Computed values

orthorhombic AgBiSbS₄ (space group Imma) / r2SCAN+rVV10 / energy above hull: 70 meV/atom / cohesive energy: 3.22 eV/atom / states at Fermi level: 0.41 per eV per atom / unenhanced Sommerfeld coefficient: 6.72 mJ/(mol K²) / density: 5.46 g/cm³ / formation energy with spin-orbit coupling: -0.190 eV/atom
ZrCuAuAl (space group P-6m2) / DFT (r2SCAN) / energy above hull: 26 meV/atom / cohesive energy: 4.66 eV/atom / states at Fermi level: 0.50 per eV per atom / unenhanced Sommerfeld coefficient: 4.68 mJ/(mol K²) / density: 9.29 g/cm³ / formation energy with spin-orbit coupling: -0.533 eV/atom
PtCu2Zn (space group P4/mmm) / DFT (r2SCAN) / energy above hull: 0.0 meV/atom / cohesive energy: 4.07 eV/atom / states at Fermi level: 0.19 per eV per atom / unenhanced Sommerfeld coefficient: 1.84 mJ/(mol K²) / density: 12.5 g/cm³ / formation energy with spin-orbit coupling: -0.319 eV/atom
NbFe4Al3 (space group P4/mmm) / DFT (r2SCAN) / energy above hull: 97 meV/atom / cohesive energy: 4.67 eV/atom / states at Fermi level: 0.63 per eV per atom / unenhanced Sommerfeld coefficient: 11.84 mJ/(mol K²) / density: 6.36 g/cm³
cubic Ti₃AlC₄ (space group Pm3̄m) / DFT (r2SCAN) / energy above hull: 233 meV/atom / cohesive energy: 6.56 eV/atom / states at Fermi level: 0.35 per eV per atom / unenhanced Sommerfeld coefficient: 6.64 mJ/(mol K²) / density: 4.52 g/cm³
rhombohedral Ca₂Ag₃ (space group R3̄m) / DFT (r2SCAN) / energy above hull: 78 meV/atom / cohesive energy: 2.77 eV/atom / states at Fermi level: 0.41 per eV per atom / unenhanced Sommerfeld coefficient: 4.75 mJ/(mol K²) / density: 5.27 g/cm³
orthorhombic TaVFe (space group Imma) / DFT (r2SCAN) / energy above hull: 20 meV/atom / cohesive energy: 5.89 eV/atom / states at Fermi level: 0.81 per eV per atom / unenhanced Sommerfeld coefficient: 5.73 mJ/(mol K²) / density: 11.34 g/cm³ / formation energy with spin-orbit coupling: -0.127 eV/atom
orthorhombic Zr₁₂In₃Bi (space group Pmmm) / DFT (r2SCAN) / energy above hull: 25 meV/atom / cohesive energy: 5.14 eV/atom / states at Fermi level: 0.95 per eV per atom / unenhanced Sommerfeld coefficient: 35.7 mJ/(mol K²) / density: 7.55 g/cm³ / formation energy with spin-orbit coupling: -0.273 eV/atom
hexagonal Ti₆CuSb₂ (space group P6̄2m) / DFT (r2SCAN) / energy above hull: 22 meV/atom / cohesive energy: 4.52 eV/atom / states at Fermi level: 0.75 per eV per atom / unenhanced Sommerfeld coefficient: 16.02 mJ/(mol K²) / density: 6.21 g/cm³ / formation energy with spin-orbit coupling: -0.396 eV/atom
orthorhombic ErFe₆Sn₆ (space group Cmcm) / DFT (r2SCAN) / energy above hull: 62 meV/atom / states at Fermi level: 0.39 per eV per atom / unenhanced Sommerfeld coefficient: 12.0 mJ/(mol K²) / density: 8.92 g/cm³ / net moment without 4f moments: 0.00 μB per formula unit
orthorhombic NbTcP (space group Pnma) / DFT (r2SCAN) / energy above hull: 0.0 meV/atom / cohesive energy: 6.16 eV/atom / states at Fermi level: 0.67 per eV per atom / unenhanced Sommerfeld coefficient: 4.74 mJ/(mol K²) / density: 8.49 g/cm³
Mg2PtCu (space group Fm-3m) / DFT (r2SCAN) / energy above hull: 29 meV/atom / cohesive energy: 3.78 eV/atom / states at Fermi level: 0.30 per eV per atom / unenhanced Sommerfeld coefficient: 2.88 mJ/(mol K²) / density: 8.33 g/cm³ / formation energy with spin-orbit coupling: -0.509 eV/atom